DFT results

rev-vdW-DF2 gives 1T-TiSe2 (P-3m1) a unit cell volume (3 atoms) of 64.14 Å³.